- BaNb(PO4)2 (C2/m): r2SCAN electron DOS mass m_de 5.5 m_0, N_c at 300 K 3.2e+20 cm⁻³, CB1–CB2 separation within the CBM spin channel 0.09 eV, effective mass of holes 16 m_0, m*_DOS,h 20 m_0, effective valence band density of states (300 K) 2.3e+21 cm⁻³
- Rb2Pa(IO3)6 (R-3): r2SCAN electron DOS mass m_de 1.1 m_0, N_c at 300 K 2.9e+19 cm⁻³, CB1–CB2 separation within the CBM spin channel 0.25 eV, exchange splitting between the conduction band minima of the two spin channels 0.01 eV, m*_DOS,h 15 m_0, effective valence band density of states (300 K) 1.5e+21 cm⁻³